Calculated properties

compound & space group & case & method & result & experiment \\
\hline
AlAu₅ & No. 12 & - & DFT-r2SCAN & density of states at the Fermi energy 0.27 per eV per atom & - \\
AgPm₂KS₄ & No. 63 & - & r2SCAN+rVV10 & electron effective mass 0.75 m_0 & - \\
Al₃Ni₂RhHf₃ & No. 189 & - & DFT-PBEsol & average DOS within approximately ±0.2 eV of the Fermi level 0.560 states/eV per atom; G_Hill 63.22 GPa; Hill Young's modulus E_H 167.5 GPa; elastic constant C11 242.5 GPa; elastic constant C12 94.73 GPa; elastic constant C13 145.0 GPa & - \\
Pb4Se2STe & Cm & +2% uniaxial strain along [001] & DFT-HSE06 & longest S–neighbour distance in the first coordination sphere 3.182 Å & - \\
ScPS & No. 129 & - & DFT-r2SCAN & reflectance at 450 nm 43 %; reflectance at 550 nm 44 %; reflectance at 633 nm 44 %; reflectance at 650 nm 41 % & - \\
La2Ni2Ga3 & C2/m & - & DFT-r2SCAN & imaginary dielectric function ε_2 (interband only) at 3 eV 12; imaginary dielectric function ε_2 (interband only) at 5 eV 7.2 & - \\
Hg₂CaBaF₈ & No. 119 & - & DFT-r2SCAN & DOS effective mass m_d* of the conduction band 0.56 m_0; 300 K effective density of conduction-band states N_C 1e+19 per cm³; splitting between the lowest and second-lowest conduction bands 2.41 eV; hole mass 6.4 m_0; m_h* (DOS) 8.3 m_0; hole effective density of states (Nv) at 300 K 6e+20 per cm³ & - \\
KI & Fm-3m & (311) surface & r2SCAN+rVV10 & specific surface energy 0.28 J/m² & KI (Fm-3m): surface energy 0.139 J/m² ((001) face, extrapolated to 0 K, cleavage or contact angle) \\